According to r2SCAN+rVV10, Cs2Nb3O5Cl7 (C2/c, no. 15) has a single-crystal elastic constant C44 of 26.7 GPa, a single-crystal elastic constant C55 of 14.2 GPa, a single-crystal elastic constant C66 of 17.2 GPa, a single-crystal elastic constant C15 of 0.4 GPa, a single-crystal elastic constant C25 of -12.0 GPa and a single-crystal elastic constant C35 of -18.0 GPa.

According to PET-MAD-S 1.6 (machine-learned potential), Sb_{Sn} (8-fold site) in Hf5Sn4 (P6_3/mcm, no. 193) (1 out of 16) has a ΔE_sub of -0.27 eV.

At the r2SCAN+U+rVV10 level, MnSe2I12 (C2/m, no. 12) (remark: has imaginary modes; may be too low, without LO-TO splitting) shows a phonon cut-off frequency ν_max of 190 1/cm.

At the DFT-r2SCAN level, TiTa2W (Fm-3m, no. 225) shows a mean atomic volume of 17.1 A^3/atom.